Calculated properties

When Pt2Mo-type VNi2 (Immm) (+1.6% biaxial strain in the (010) plane) is calculated with MACE-MPA-0 (machine-learned potential), the lowest optical phonon at the zone centre (negative if imaginary) is 146.2 cm⁻¹.
We ran r²SCAN+rVV10 on the ML GaTe/Ag(110) interface and found that its unrelaxed work of separation is 0.627 J/m², its spacing is 2.61 Å, its work function of the contact is 4.13 eV and its change of vacuum level on adding the sheet is -0.208 eV.